Calculated properties

the β-zirconium monosilicide(111) surface (Cmcm) was studied in r2SCAN meta-GGA (remark: on (111), nearest to Si and Zr), where its r²SCAN barrier height Eb for dissociative chemisorption of gaseous NH3 equals 0.06 eV, its Ea(NH3* dissociation, r2SCAN) equals 1.10 eV and its transition-state (TS) energy for NH3 splitting at the r2SCAN level equals 0.06 eV.